HSEsol predicts that cubic Cr₅MgO₈ (F4̄3m) has a net magnetic moment μ of 1.14 Bohr magnetons per atom. PBEsol predicts that δ-yttrium(II) hydride (Fm3̄m) has a λ_ep of 0.236 and a conduction-electron mean free path at 300 K of 11.69 nm. HSE12s gives CaZnP (C2/m) (+2% uniaxial strain along [010]) a frequency of the lowest Γ-point optical mode (negative values denote imaginary frequencies) of 123.7 cm^-1. r2SCAN predicts that tetragonal ordered Mg₀.₅Zn₀.₅Se (I4̄2d) has a powder SHG coefficient of 8.30 pm/V, a d_max for E(2ω) ∥ E(ω) of 11.3 pm/V and a Miller's ratio of 0.114 pm/V. r²SCAN+U, scaled to measurement gives orthorhombic ordered Mg₀.₅Zn₀.₅I₂ (Pnma) (ion: Mn2+) a photoluminescence (PL) emission energy of divalent manganese from r2SCAN with a Hubbard U correction of 1.84 eV. r²SCAN + spin-orbit coupling predicts that free holes in monoclinic AgInO₅Se (C2/c) (remark: The undoped crystal's own electrons and holes change the coefficient by 10 μV/K or more up to 10¹⁹ per cm³ at 900 K, and the second set's often at heavier doping and lower temperature too. Those values, of which some even have their sign reversed, hang on the gap, and on giving electrons and holes the same relaxation time. r2SCAN usually makes a gap too narrow. HSE06 gives these bands a gap of 2.26 eV) has a Seebeck coefficient S at T = 600 K and doping concentration 1e+18 cm⁻³ of 753 μV/K, a Seebeck coefficient S at T = 600 K and doping concentration 1e+19 cm⁻³ of 555 μV/K, a Seebeck coefficient S at T = 600 K and doping concentration 1e+20 cm⁻³ of 358 μV/K and a Seebeck coefficient S at T = 600 K and doping concentration 1e+21 cm⁻³ of 171 μV/K. HSE06 gives trigonal Cd₂Cr₄CAs (P3̄m1) (remark: not the ground state; doubtful) a computed bandgap energy of 0.00 eV. r2SCAN predicts that schoenite (K₂Mg(SO₄)₂·6H₂O) (remark: without LO-TO splitting) has an ω_max(Γ) of 3504 cm^-1. r²SCAN+rVV10 predicts that Ag2CuSbSe4 (I-42m) has a ρλ product along the least favorable axis of 161 ×10⁻¹⁶ Ω m². r²SCAN+U gives Cu8Fe4Sc4Sn2O21 (P1) a G-modulus of 44 GPa and an elastic modulus of 121 GPa. r²SCAN+rVV10 predicts that C2H4Cl2Pt (P-1) has a computed bandgap energy of 2.46 eV. r2SCAN predicts that monoclinic Bi₂Ba₂Si₄O₁₃ (C2/c) has an electron DOS mass m_de of 3.5 m_0, a N_C (300 K) of 1.7e+20 per cm³, a CB1–CB2 separation of 0.00 eV, a hole effective mass m_p* of 4.3 m_0, a density-of-states mass m_d* for holes of 8.6 m_0 and an effective DOS N_v (T = 300 K) of 6.4e+20 per cm³. r²SCAN+rVV10 gives triclinic C₂₄H₁₂F₈I₂N₆O₂ (P1̄) an energy above the hull (EAH) of 424 meV/atom, an E_coh of 5.00 eV atom⁻¹, a theoretical density of 2.22 g/cm³ and a formation energy E_f calculated with spin–orbit coupling (SOC) of -0.230 eV atom⁻¹. r²SCAN+rVV10 predicts that NiSb(101̄0)/tetragonal HfO₂(001) (remark: this method failed a lab check: work of separation) has a work per unit area to separate the interface into two free surfaces of 0.337 J m-2. SevenNet-0 (machine-learned potential) gives rhombohedral Cu₂NiSr (R3̄m) a frequency of the lowest Γ-point optical mode (negative values denote imaginary frequencies) of 69.49 cm^-1. r2SCAN predicts that a statistically disordered mixed crystal of YMgZn₁₋ₓAlₓ (x = 0.238) (P6̄2m) has a volume per atom of 22.9 Å^3/atom.